{"formula": "Co2CrTi3(PO4)6", "sg": "R3", "xc": "r2SCAN+U shifted to the HSE06 gap", "calculated onset above band gap [eV]": 0.00, "onset of direct absorption at 10 per μm [eV]": 1.47, "direct absorption at 589 nm [per μm]": 0.00, "efficiency of an ideal solar cell 0.5 μm thick by direct absorption [%]": 11.9}
{"formula": "SeO2(100) grown on WSe2(0001)", "xc": "r2SCAN+rVV10 with HSE06 band edges", "valence offset (film less substrate) [eV]": -4.08, "conduction offset (film less substrate) [eV]": -0.481}
{"formula": "ScSbO4", "sg": "Cmmm", "xc": "r²SCAN", "gap slope with pressure [meV/GPa]": 32.6, "calculated gap slope with log volume [eV]": -6.09, "calculated least direct gap slope with log volume [eV]": -6.09, "hydrostatic bulk modulus [GPa]": 187}
{"formula": "ZnInAl", "sg": "P21/m", "xc": "r²SCAN", "quadrupole coupling size (In) [MHz]": 116, "highest NQR line (In) [MHz]": 18.3, "field gradient Vzz (Al) [×10²¹ V/m²]": -2.02, "field gradient's asymmetry (Al)": 0.91, "quadrupole coupling size (Al) [MHz]": 7.17, "highest NQR line (Al) [MHz]": 1.93}
{"formula": "Cu2In3Ga", "sg": "P-4m2", "xc": "r²SCAN", "shear modulus [GPa]": 32.6, "Young's modulus [GPa]": 85.1, "Poisson ratio": 0.31, "density [g/cm³]": 7.63, "hydrostatic bulk modulus [GPa]": 73.5, "universal anisotropy index": 0.01}
{"formula": "Sn3GeS2Se6", "sg": "P3m1", "case": "ε_[1-100] = -2.4%, uniaxial", "xc": "r2SCAN+D3(BJ)-ATM", "volume [Å³/atom]": 25}
{"formula": "Li3Mg2WO6", "sg": "C2/m", "xc": "HSE06", "sizes of the largest moments within atomic spheres (W) [μB]": 0.42}
{"formula": "Cu3Mn5Cl16", "sg": "Cm", "xc": "r2SCAN+U", "magnetic moment [μB/atom]": 0.2}
{"formula": "MnNi6Zn", "sg": "P-6m2", "xc": "OFR2", "remark": "doubtful: it includes the strain energy of another functional's geometry", "formation energy [eV/atom]": -0.1}
{"formula": "Sn4SbP2", "sg": "R-3m", "case": "119Sn Mössbauer spectrum", "xc": "r2SCAN+rVV10", "mean isomer shift against CaSnO3 or SnO2 [mm/s]": 2.72}
{"formula": "K2ZnBr4", "sg": "P21/m", "case": "electrons", "xc": "HSE06 + SOC", "Seebeck coefficient at 900 K (doping 1e+18 per cm³) [μV/K]": -511, "Seebeck coefficient at 900 K (doping 1e+19 per cm³) [μV/K]": -315, "Seebeck coefficient at 900 K (doping 1e+20 per cm³) [μV/K]": -138}
{"formula": "beta-Ga2O3", "sg": "C2/m", "case": "Sn–S defect pair (SnGa–SO)", "xc": "HSE06", "binding energy (positive if they attract) (S_O(+2) + Sn_Ga(+1) → S_O–Sn_Ga(+3)) [eV]": -0.98, "binding energy (positive if they attract) (S_O(0) + Sn_Ga(+1) → S_O–Sn_Ga(+1)) [eV]": -0.18}